Computed values

1. lithium niobite (LiNbO2): r²SCAN hole mass (in the ab plane) 0.54 m_e, hole mass (along c) 2.0 m_e
2. PbIn2O5 (Pnma): HSE06 calculated band gap 1.25 eV
3. NaCu2RuCl8 (P-1): r2SCAN+rVV10 nearest neighbours (Cu–Cl) 2.23 Å, nearest neighbours (Ru–Cl) 2.29 Å, nearest neighbours (Na–Cl) 2.73 Å
4. Li2O2 (lithium peroxide) (P-6m2), conduction-band electrons: r2SCAN + spin-orbit coupling Seebeck coefficient at 900 K (doping 1e+18 per cm³) -731 μV/K, Seebeck coefficient at 900 K (doping 1e+19 per cm³) -533 μV/K, Seebeck coefficient at 900 K (doping 1e+20 per cm³) -338 μV/K, Seebeck coefficient at 900 K (doping 1e+21 per cm³) -168 μV/K
5. GaAl3AsSb3 (Amm2): PBEsol elastic Debye temperature 283.2 K
6. Bi3AsTe6 (R3m): HSE06+D3 net magnetic moment 0.00 μB/atom
7. thortveitite-type indium germanate, conduction-band electrons: HSE06 + spin-orbit coupling Seebeck coefficient at 300 K (doping 1e+18 per cm³) -330 μV/K, Seebeck coefficient at 300 K (doping 1e+19 per cm³) -149 μV/K, Seebeck coefficient at 300 K (doping 1e+20 per cm³) -40 μV/K
8. Be2SeS (P-4m2), hole carriers: HSE06 + spin-orbit coupling Seebeck coefficient at 900 K (doping 1e+18 per cm³) 675 μV/K, Seebeck coefficient at 900 K (doping 1e+19 per cm³) 478 μV/K, Seebeck coefficient at 900 K (doping 1e+20 per cm³) 289 μV/K, Seebeck coefficient at 900 K (doping 1e+21 per cm³) 134 μV/K
9. TaNb6V (Cmmm): r²SCAN states at Fermi level with spin-orbit coupling 1.23 per eV per atom, cohesive energy with spin-orbit coupling 6.26 eV/atom
10. LaBiSb (Cmcm): r2SCAN+rVV10 volume 30.6 Å³/atom
11. δ′-Ti2N (I41/amd), at 600 K: r²SCAN (remark: metallic, and in good metals electrons carry most of the heat; by r2SCAN, their part is 19 W/(m K) at 300 K; the lattice part leaves out scattering by electrons, so may be too high) lattice thermal conductivity within one 100 nm grain (a) 15 W/(m K), lattice thermal conductivity within one 100 nm grain (b) 15 W/(m K), lattice thermal conductivity within one 100 nm grain (c) 11 W/(m K)
12. BaSrMg2F8 (I-4): r²SCAN (remark: signs depend on the cell's orientation) ions' part of the Pockels coefficient (r51) 0.35 pm/V, ions' part of the Pockels coefficient (r13) 0.18 pm/V, ions' part of the Pockels coefficient (r41) 0.04 pm/V, ions' part of the Pockels coefficient (r63) 0.04 pm/V